Simulation summary

[r2SCAN meta-GGA] NiCuAu6 (I4/mmm): formation energy relative to the convex hull = 26 meV/atom, cohesive energy = 3.63 eV atom⁻¹, electronic density of states at the Fermi level N(E_F) = 0.41 per eV per atom, bare Sommerfeld coefficient = 7.68 mJ/(mol K²), ρ = 17.04 g/cc, E_form (SOC) = 0.002 eV atom⁻¹
[r2SCAN meta-GGA] Hf2Ir3Zn2 (C2/m): formation energy relative to the convex hull = 87 meV/atom, cohesive energy = 6.02 eV atom⁻¹, electronic density of states at the Fermi level N(E_F) = 0.40 per eV per atom, bare Sommerfeld coefficient = 6.58 mJ/(mol K²), ρ = 15.48 g/cc, E_form (SOC) = -0.717 eV atom⁻¹
[r2SCAN meta-GGA] VCu4Zn5 (P4/mmm): cohesive energy = 2.87 eV atom⁻¹, electronic density of states at the Fermi level N(E_F) = 0.28 per eV per atom, bare Sommerfeld coefficient = 6.5 mJ/(mol K²), ρ = 8.24 g/cc
[r2SCAN meta-GGA] Ni3In with Sb on 3 of 6 In sites: volume change vs. the unreacted elements = -17.2 %, ΔH_f = -0.0886 eV/atom, formation energy relative to competing phases = 0.031 eV/atom
[PBEsol+DMFT at 600 K with a fixed double counting] RbFe4Sb12 (Im-3), double counting: fixed, bands: pbesol, kelvin: 600: minimum of the magnetic-ion character at the VBM and at the CBM (DMFT, 0 if gapless or if the gap is set by a wide band) = 0.00 %, electronic heat capacity coefficient by DMFT = 138 mJ/(mol K²)
[a learned potential, harmonic, on a structure that the potential relaxed and DFT didn't] BaTiBO4F (P1): first phononic band gap edge ratio from a machine-learned interatomic potential (upper/lower, 1 when there is no gap) = 1.05, vibrational zero-point energy calculated with a machine learning force field = 82.5 meV/atom, harmonic lattice entropy at 298 K from ML force field phonons = 152.8 J/(mol K)
[PBEsol+DMFT] LaMo2Si2C (P4/mmm): electronic specific heat coefficient C_el/T = 8.046 mJ/(mol K²)
[r2SCAN meta-GGA] Ni3Cu (Pm-3m): formation energy relative to the convex hull = 54 meV/atom, cohesive energy = 4.41 eV atom⁻¹, electronic density of states at the Fermi level N(E_F) = 0.83 per eV per atom, bare Sommerfeld coefficient = 7.84 mJ/(mol K²), ρ = 9.30 g/cc
[r²SCAN+rVV10] YTe (P6_3/mmc): formation energy relative to the convex hull = 0.0 meV/atom, cohesive energy = 5.00 eV atom⁻¹, electronic density of states at the Fermi level N(E_F) = 0.40 per eV per atom, bare Sommerfeld coefficient = 1.88 mJ/(mol K²), ρ = 6.20 g/cc, E_form (SOC) = -1.569 eV atom⁻¹
[r²SCAN, harmonic] Mo24Si7P (Im-3), element: P: ratio of upper to lower edge energy of the lowest-energy phonon gap with the r2SCAN meta-GGA (taken as 1 if gapless) = 1.03, zero-point energy (r2SCAN) = 42.3 meV/atom, S_vib(298 K, r2SCAN) = 813 J/(mol K), P phonon band center from r2SCAN = 251 1/cm, P-sublattice mean force constant at the r2SCAN level = 118 N/m, 1D u_rms(P) at 0 K (r2SCAN) = 0.0479 Å
[r2SCAN meta-GGA] MnPd14Ag (P4/mmm): formation energy relative to the convex hull = 7 meV/atom, cohesive energy = 4.07 eV atom⁻¹, electronic density of states at the Fermi level N(E_F) = 1.06 per eV per atom, bare Sommerfeld coefficient = 40.0 mJ/(mol K²), ρ = 11.39 g/cc
[r2SCAN meta-GGA] TaNb2Sn (P4/mmm): formation energy relative to the convex hull = 58 meV/atom, cohesive energy = 6.15 eV atom⁻¹, electronic density of states at the Fermi level N(E_F) = 0.69 per eV per atom, bare Sommerfeld coefficient = 6.52 mJ/(mol K²), ρ = 10.73 g/cc, E_form (SOC) = -0.128 eV atom⁻¹